{"compound": "C15 PuRu2", "method": "r2SCAN", "Pu spin moment magnitude (with SOC) [μ_B]": 4.60, "Ru spin moment magnitude (with SOC) [μ_B]": 0.95, "total ms (with SOC) [μB per formula unit]": 3.15}
{"compound": "chalcopyrite cadmium germanium arsenide", "method": "r2SCAN+rVV10", "average phonon wavenumber [cm-1]": 159, "first-moment Debye temperature [K]": 306, "maximum phonon gap width Δω_max [cm-1]": 30, "zero-point energy [meV atom⁻¹]": 29.6, "specific heat at constant volume at 298 K [J/g·K]": 0.281, "measured": "Debye temperature = 253 K (single crystal)"}
{"compound": "MnCuAu2", "space_group": "I4/mmm", "method": "r2SCAN", "electric field gradient Vzz at Mn [×10²¹ V/m²]": -0.32, "magnitude of the Mn quadrupole coupling constant [MHz]": 2.58, "highest Mn NQR frequency [MHz]": 0.772, "electric field gradient Vzz at Cu [×10²¹ V/m²]": -0.83, "EFG asymmetry (Cu)": 0.10}
{"compound": "cubic Ti3NiAl2N", "space_group": "Fd-3m", "method": "r2SCAN", "electric field gradient Vzz at N [×10²¹ V/m²]": -0.66, "EFG asymmetry (N)": 0.00, "magnitude of the N quadrupole coupling constant [MHz]": 0.326, "highest N NQR frequency [MHz]": 0.244}
{"compound": "orthorhombic Cu2TiSe2Te", "space_group": "Imm2", "system": "+3% biaxial strain in the (001) plane, other dimensions held", "method": "SCAN+rVV10", "electron effective mass m* [m_0]": 1.14}
{"compound": "tetragonal Cu4TiTe4", "space_group": "I-42m", "method": "PET-OMAD-S (machine-learned potential)", "lowest optical phonon frequency at Γ (imaginary shown as negative) [cm-1]": 55.31}
{"compound": "MgZn2S3", "space_group": "P63mc", "system": "on the lattice of CdZn2S3", "method": "LDA", "calculated smallest valence-to-conduction band gap at the same k-point [eV]": 2.062}
{"compound": "orthorhombic Ag2GeTe2Se", "space_group": "Cmc21", "system": "valence-band holes", "method": "r2SCAN with spin–orbit coupling", "remark": "The undoped crystal's own electrons and holes change the coefficient by 10 μV/K or more up to 10¹⁸ per cm³ at 300 K, up to 10¹⁹ at 600 K and up to 10²⁰ at 900 K, and the second set's often at heavier doping and lower temperature too. Those values, of which some even have their sign reversed, hang on the gap, and on giving electrons and holes the same relaxation time. r2SCAN usually makes a gap too narrow. HSE06 gives these bands a gap of 0.53 eV", "900 K Seebeck coefficient when doped to 1e+18 carriers per cubic centimeter [μV K⁻¹]": -69, "900 K Seebeck coefficient when doped to 1e+19 carriers per cubic centimeter [μV K⁻¹]": -31, "900 K Seebeck coefficient when doped to 1e+20 carriers per cubic centimeter [μV K⁻¹]": 207, "900 K Seebeck coefficient when doped to 1e+21 carriers per cubic centimeter [μV K⁻¹]": 114}
{"compound": "Sr6Rh2Ag", "space_group": "P-31m", "method": "r2SCAN", "real part of the dielectric constant at a wavelength of 633 nm": -3.9, "Im(ε) at 633 nm": 10}
{"compound": "ZrS3", "space_group": "P21/m", "method": "PET-OMat-S+D3(BJ) (machine-learned potential)", "volume per atom [A^3/atom]": 20}
{"compound": "hexagonal LaF3 (lanthanum trifluoride)", "space_group": "P63/mmc", "system": "(10-10) slab", "method": "r2SCAN", "surface energy [J/m^2]": 0.6}
{"compound": "tetragonal Be2PoTe", "space_group": "P-4m2", "method": "HSE06+D3", "calculated Eg [eV]": 1.9}
{"compound": "hexagonal Y3Mg3CuAuAl", "space_group": "P-6", "method": "r2SCAN", "formation enthalpy [eV/atom]": -0.4}
{"compound": "Y4CSn2", "space_group": "I4/mmm", "system": "(100) surface, 4.7 Å film", "method": "HSE06", "calculated Eg [eV]": 0.6}
{"compound": "tetragonal Ta5Ge3 (101)/trigonal SiO2 (10-10) interface", "method": "r2SCAN+rVV10", "minimum interfacial distance [angstrom]": 1.89}
{"compound": "clausthalite (lead(II) selenide)", "system": "+1% biaxial strain in the (110) plane", "method": "rVV10", "lowest optical phonon frequency at Γ (imaginary shown as negative) [cm-1]": 22.57}
{"compound": "orthorhombic Mg2GeO4 (magnesium orthogermanate)", "space_group": "Pnma", "system": "point defect Li_Mg, site 4a at 0 0 0", "method": "r2SCAN with HSE06 band edges", "remark": "further charges may be stable", "number of unpaired electrons per defect of charge 0": 1, "number of unpaired electrons per defect of charge -1": 0.00}
{"compound": "orthorhombic Rb2Be2Si2O7", "space_group": "Pnn2", "system": "n-type conduction", "method": "r2SCAN with spin–orbit coupling", "peak thermoelectric power factor per relaxation time at 600 K [×10¹⁰ W/(m K² s)]": 8.1, "peak thermoelectric power factor per relaxation time at 900 K [×10¹⁰ W/(m K² s)]": 15}
{"compound": "monoclinic ordered Rb0.25K0.5Na0.25Br", "space_group": "P2/m", "method": "PET-MAD-S 1.6 (machine-learned potential)", "formation enthalpy [eV/atom]": -2.0}
{"compound": "tetragonal BaIrZn2In", "space_group": "P4/mmm", "method": "r2SCAN", "D(EF) with spin-orbit interaction [per eV per atom]": 0.42}
{"compound": "cubic TaFe4In", "space_group": "F-43m", "method": "r2SCAN", "electric field gradient Vzz at Ta [×10²¹ V/m²]": 0.00, "electric field gradient Vzz at Fe [×10²¹ V/m²]": -9.34, "EFG asymmetry (Fe)": 0.00, "electric field gradient Vzz at In [×10²¹ V/m²]": 0.00}
{"compound": "monoclinic Ga2S3", "space_group": "Cc", "method": "r2SCAN", "second-order elastic constant C46 [GPa]": -10.7}
{"compound": "rhombohedral RbTaCl6", "space_group": "R-3m", "method": "r2SCAN+rVV10", "density of states effective mass for electrons [m_0]": 4.0, "effective density of states for electrons at T = 300 K [cm⁻³]": 2e+20, "energy separation to the next conduction band [eV]": 0.11, "hole effective mass [m_0]": 1.6, "valence band DOS mass [m_0]": 1.8, "effective density of states in the valence band at 300 K [cm⁻³]": 6.1e+19}
{"compound": "beta-silicon carbide", "system": "P_Si–V_C", "method": "r2SCAN", "(2+/3+) thermodynamic transition level above the valence band edge [eV]": 0.28, "(1+/2+) thermodynamic transition level above the valence band edge [eV]": 0.78, "(0/1+) thermodynamic transition level above the valence band edge [eV]": 1.68}